SevenNet-0 (machine-learned potential) predicts that rhombohedral Al2In2PAs3 (R3m) has a volume of the unit cell (hexagonal axes) of 614.3 Å³ and a number of atoms in the cell of 24. MS1 predicts that trigonal Sb2AlAs3 (P-3m1) has a cell volume V of 133.0 Å³, a number of atoms in the cell of 6 and a volume per atom of 22.17 Å³. r2SCAN+rVV10 gives La2Bi3Te (P4mm) a unit-cell volume of 196.4 Å³ and a number of atoms in the cell of 6. r²SCAN predicts that cubic Cd3Au4Mg (Im-3m) has a unit cell volume of 297.8 Å³, a number of formula units Z of 2 and a volume per atom of 18.61 Å³. PBEsol predicts that tetragonal ZrHfSe4 (P-4m2) has a cell volume of 139.8 Å³ and a number of atoms in the cell of 6. PBEsol gives triclinic Ti2Sr2Ba2Te7Se (P1) a cell volume V of 479.1 Å³, a number of atoms in the cell of 14 and a volume per atom of 34.22 Å³. r²SCAN gives cubic CaO (calcium oxide) (I-43m) a unit cell volume (16 atoms) of 357.3 Å³. SCAN+rVV10 predicts that tetragonal SnZn3Se4 (I-42m) has a cell volume V (Z = 2) of 409.3 Å³ and a volume per atom of 25.58 Å³. r²SCAN gives monoclinic FeV4 (C2/m) a conventional cell volume (Z = 2) of 126.8 Å³. r²SCAN predicts that rhombohedral Ta4C3SCl (R3m) has a cell volume V (hexagonal axes) of 375.6 Å³ and a number of formula units Z of 3. PBEsol gives rhombohedral InScN2 (R-3m) a unit cell volume (hexagonal axes) of 142.3 Å³ and a number of formula units Z of 3. r2SCAN+rVV10 predicts that cubic Cs2ReCl6 (cesium hexachlororhenate) (Fm-3m) has a unit cell volume of 1051 Å³ and a number of formula units Z of 4. MACE-MPA-0 (machine-learned potential) gives MnFePtPd (Cmmm) a volume of the conventional unit cell (16 atoms) of 232.8 Å³. BEEF-vdW gives hexagonal AlPdLa (P-6m2) a volume of the unit cell (3 atoms) of 71.87 Å³. rev-vdW-DF2 gives SnMo3Se2Te6 (P3m1) a unit cell volume (Z = 1) of 305.6 Å³. r²SCAN gives monoclinic Si4N4SO (Cm) a volume of the unit cell of 249.3 Å³ and a number of formula units Z of 2. PBE predicts that BaMgGe (P4/nmm) has a unit-cell volume of 175.0 Å³, a number of formula units Z of 2 and a volume per atom of 29.16 Å³. PBEsol predicts that monoclinic SnCdAu2SeSTe2 (Cm) has a cell volume V (Z = 2) of 454.7 Å³. PBE gives tetragonal SnHfSe4 (I-4) a cell volume V (12 atoms) of 415.6 Å³. PBE+U gives monoclinic Sn5Pd5Nd2Eu (C2/m) a unit-cell volume (52 atoms) of 1168 Å³. HSE06 predicts that monoclinic CdZn2MgS2Se2 (Pm) has a unit cell volume of 188.9 Å³ and a number of formula units Z of 1. r²SCAN gives MnFe3As2 (P4mm) a unit cell volume of 85.50 Å³ and a number of formula units Z of 1. r²SCAN predicts that tetragonal InAuS2 (P42/m) (remark: doubtful: it relaxed to a cell whose proportions differ from the given one's by over 8%) has a cell volume (8 atoms) of 238.8 Å³ and a volume per atom of 29.85 Å³. revPBE gives wolframite-type manganese molybdate (P2/c) a volume of the unit cell (12 atoms) of 141.1 Å³. r2SCAN+rVV10 gives CsDy(C2O4)(SO4)·H2O (P21/c) a unit cell volume (64 atoms) of 833.9 Å³. r2SCAN+rVV10 gives MnTiSe4 (P2/m) a conventional cell volume of 129.8 Å³ and a number of formula units Z of 1. SG4 predicts that rhombohedral K3Cs3P2 (R-3m) has a volume of the conventional unit cell (hexagonal axes) of 1162 Å³ and a number of formula units Z of 3. r2SCAN+D4 predicts that tetragonal HgF (mercurous fluoride) (I4/mmm) has a unit cell volume (8 atoms) of 145.3 Å³ and a volume per atom of 18.16 Å³. PBEsol predicts that cubic Co2LiGe (Fm-3m) has a unit cell volume (Z = 4) of 168.6 Å³. PBEsol predicts that NaCaTlSn (F-43m) has a conventional cell volume of 429.9 Å³ and a number of atoms in the cell of 16. r²SCAN gives rhombohedral CdMgO2 (R-3m) a unit cell volume (hexagonal axes) of 134.2 Å³, a number of formula units Z of 3 and a volume per atom of 11.18 Å³. LDA predicts that rhombohedral ScYB2O6 (R-3) has a volume of the unit cell (hexagonal axes) of 315.9 Å³ and a number of formula units Z of 3.